Computed values

crystal & symmetry & method & result \\
\hline
LiNiMoCl6 & P2221 & r2SCAN+U+rVV10 & conventional cell volume (Z = 2) 392.8 Å³ \\
Al$_{6}$As$_{3}$SbP$_{2}$ & Cm & PBEsol & unit cell volume 551.5 Å³; number of atoms in the cell 24 \\
NaLi$_{2}$Ni$_{2}$O$_{4}$ & C2/m & r2SCAN+U & unit-cell volume 373.3 Å³; number of formula units Z 4; volume per atom 10.37 Å³ \\
Zn3V2O8 & P-1 & CHGNet 0.3.0 (machine-learned potential) & cell volume (Z = 1) 171.4 Å³ \\
ScH$_{3}$O$_{3}$ & P6$_{3}$/m & PBEsol & conventional cell volume (14 atoms) 105.5 Å³ \\
TiMoN & I4$_{1}$md & PBEsol & unit cell volume (Z = 4) 141.9 Å³; volume per atom 11.82 Å³ \\
Bi$_{3}$AsSeTe$_{5}$ & Cm & PET-OMAD-S (machine-learned potential) & volume of the unit cell (Z = 2) 617.3 Å³; volume per atom 30.86 Å³ \\
KMg$_{2}$SbP & P4/nmm & rev-vdW-DF2 & unit cell volume (Z = 2) 253.6 Å³; volume per atom 25.36 Å³ \\
Pd$_{3}$In & Pm$\bar{3}$m & mBEEF & cell volume 63.26 Å³; number of formula units Z 1 \\
YAlO$_{3}$ & Imma & r2SCAN & volume of the conventional unit cell (Z = 4) 202.2 Å³; volume per atom 10.11 Å³ \\
Zr$_{2}$COI$_{2}$ & P2/c & r2SCAN+D4 & volume of the unit cell (12 atoms) 301.7 Å³; volume per atom 25.14 Å³ \\
Ba2AlTaO6 & P4/mmm & MACE-MPA-0 (machine-learned potential) & conventional cell volume (10 atoms) 133.9 Å³; volume per atom 13.39 Å³ \\
KYS2 & R-3m & LDA & unit cell volume (hexagonal axes) 289.9 Å³; number of atoms in the cell 12 \\
TaMo$_{2}$N$_{3}$ & P$\bar{6}$m2 & r2SCAN+D3(BJ)-ATM & unit cell volume (Z = 2) 122.1 Å³ \\
orthorhombic perovskite YScO$_{3}$ & - & r2SCAN+U+rVV10 & volume of the conventional unit cell (Z = 4) 243.0 Å³; volume per atom 12.15 Å³ \\
RbIF & I4/mmm & MS-PBEl & cell volume V 405.0 Å³; number of formula units Z 4; volume per atom 33.75 Å³ \\
GaAl$_{3}$Sb$_{4}$ & R3m & LDA & cell volume V (hexagonal axes) 677.7 Å³; number of formula units Z 3 \\
ZrGeTe$_{4}$ & Cmc2$_{1}$ & r2SCAN+rVV10 & volume of the unit cell (Z = 4) 718.8 Å³; volume per atom 29.95 Å³ \\
inverse perovskite Sr$_{3}$SnO & - & HSE06 & cell volume (Z = 1) 137.1 Å³ \\
RuAgCu$_{2}$ & P2/m & r2SCAN & volume of the conventional unit cell 54.49 Å³; number of formula units Z 1; volume per atom 13.62 Å³ \\
RaAc7Sb5Te2Se & P4/mmm & r2SCAN+rVV10 & unit cell volume (Z = 1) 613.8 Å³; volume per atom 38.36 Å³ \\
Pu2MnSi2 & C2/m & r2SCAN & unit cell volume (20 atoms) 406.6 Å³ \\
VCoSi & P$\bar{6}$2m & AM05 & unit-cell volume 104.8 Å³; number of atoms in the cell 9 \\
Ca4PAsI2 & P2/m & LDA & conventional cell volume 223.4 Å³; number of atoms in the cell 8 \\
Mg$_{5}$ZnGe$_{3}$O$_{12}$ & P1 & SevenNet-l3i5 (machine-learned potential) & unit cell volume (Z = 2) 580.5 Å³; volume per atom 13.82 Å³ \\
AgPd$_{2}$Te$_{2}$ & C2/m & r2SCAN & unit cell volume 219.3 Å³; number of formula units Z 2; volume per atom 21.93 Å³ \\
KCoO$_{2}$ & I$\bar{4}$2d & PBE & conventional cell volume (16 atoms) 241.6 Å³ \\
Sr$_{3}$CaY$_{3}$Se$_{8}$ & R$\bar{3}$m & r2SCAN+rVV10 & cell volume V (hexagonal axes, 45 atoms) 1264 Å³ \\
Mg2GeSiN4 & Pc & HSE06 & cell volume (16 atoms) 178.1 Å³ \\
Au$_{3}$PS$_{3}$ & R3c & PET-MAD-S 1.6 (machine-learned potential) & cell volume (hexagonal axes, 42 atoms) 919.9 Å³ \\
KPb$_{2}$CuF$_{8}$ & P$\bar{1}$ & r2SCAN & volume of the unit cell (12 atoms) 201.0 Å³; volume per atom 16.75 Å³ \\
ZrRu$_{4}$Zn$_{2}$Ge & P4/mmm & r2SCAN & unit cell volume (Z = 1) 114.9 Å³ \\